{"compound": "Ca3In2Ga4", "space_group": "C2/m", "method": "DFT-r2SCAN", "mean interband ε″ (800–2500 nm)": 23}
{"compound": "Y3CoO6", "space_group": "Cmc21", "method": "DFT-r2SCAN", "piezoelectric charge coefficient d33 along the direction of its maximum [pC/N]": 2.8, "piezoelectric coefficient e33 along the direction of its maximum [C/m²]": 0.27, "maximum effective transverse piezoelectric coefficient e31,f [C/m²]": 0.46, "hydrostatic piezoelectric strain constant [pC/N]": 1.9, "lowest principal piezoelectric d coefficient (E ∥ polar axis) [pC/N]": -0.6, "largest shear piezoelectric strain constant [pC/N]": 7.5}
{"compound": "Lu6In5BO18", "space_group": "Cm", "method": "r2SCANh", "calculated minimum direct band gap [eV]": 2.83, "calculated SOC-corrected band gap [eV]": 2.45, "volumetric mass density [g/cc]": 8.26, "ΔE vs. competing phases [meV atom⁻¹]": 122}
{"compound": "TaNi14Zn", "space_group": "P4/mmm", "method": "DFT-r2SCAN", "density of states at the Fermi energy [per eV per atom]": 0.98}
{"compound": "Ba3Ag2P4", "space_group": "C2/m", "method": "r2SCAN+rVV10", "ħω_p (intraband, unscreened) [eV]": 2.66, "lowest principal unscreened plasma frequency [eV]": 1.28, "lowest plasmon frequency [eV]": 11.68, "absorptance averaged over the solar spectrum in the opaque limit [%]": 62, "luminous transmittance of a 10 nm thick film [%]": 42, "energy width ΔE of the hyperbolic window [eV]": 0.42}
{"compound": "Mg3Al2O6", "space_group": "R3m", "system": "fixed Mg3Ga2O6 cell", "method": "DFT-r2SCAN", "lowest zone-center optical phonon frequency (negative if imaginary) [1/cm]": 88.57, "mean high-frequency relative permittivity": 2.989, "zero-frequency electronic refractive index (directional average)": 1.729, "optical anisotropy Δn (ne − no)": -0.031}
{"compound": "RbMgCsF4", "space_group": "I4mm", "method": "DFT-r2SCAN", "lowest zone-center optical phonon frequency (negative if imaginary) [1/cm]": 72.83, "mean high-frequency relative permittivity": 2.192, "zero-frequency electronic refractive index (directional average)": 1.480, "optical anisotropy Δn (ne − no)": -0.011}
{"compound": "N2H7I", "space_group": "Pbcn", "method": "r2SCAN+rVV10", "heat of formation [eV atom⁻¹]": -0.45}
{"compound": "BaNpVO6", "space_group": "P312", "method": "DFT-HSE06", "calculated Eg [eV]": 2.43}
{"compound": "Tl3AsSe3", "space_group": "R3m", "system": "(01-12)-oriented surface", "method": "r2SCAN+rVV10", "surface formation energy [J m⁻²]": 0.30}
{"compound": "Sb1.875Y0.125S3", "space_group": "Pnma", "system": "random alloy", "method": "DFT-HSE06", "calculated SOC-corrected band gap [eV]": 1.83}
{"compound": "Sc3Mg3PdPt2", "space_group": "P-62m", "method": "DFT-r2SCAN", "mean atoms-in-molecules (AIM) basin volume for Sc [Å³]": 12.1, "mean atoms-in-molecules (AIM) basin volume for Mg [Å³]": 6.6, "mean atoms-in-molecules (AIM) basin volume for Pd [Å³]": 39.2, "mean atoms-in-molecules (AIM) basin volume for Pt [Å³]": 37.4}
{"compound": "Y2Ir3PtSi4", "space_group": "P-4m2", "system": "neutral iridium vacancy (V_{Ir}) (4-fold site), 30-atom supercell", "method": "DFT (LDA)", "density of states within about 0.4 eV of the Fermi energy [states/eV per atom]": 0.480}
{"compound": "Sc5Mg2", "space_group": "I4/mmm", "method": "DFT-r2SCAN", "shortest Mg–Mg distance [Å]": 3.11, "shortest Sc–Sc distance [Å]": 3.24}
{"compound": "Gd3Ni19B10", "space_group": "C2/m", "method": "DFT-r2SCAN", "Gd 5d partial density of states at the Fermi level per eV per Gd atom": 0.34, "Gd 4f partial density of states at the Fermi level per eV per Gd atom": 0.023, "Ni 3d partial density of states at the Fermi level per eV per Ni atom": 0.60, "B 2p partial density of states at the Fermi level per eV per B atom": 0.28}
{"compound": "NiC4N6", "space_group": "P42/mnm", "method": "r2SCAN and HSE06", "frequency of the strongest IR mode [1/cm]": 2274, "IIR of the strongest band [km/mol]": 4291, "total infrared absorption intensity [km/mol]": 6137, "highest polar longitudinal optical phonon frequency [1/cm]": 2353}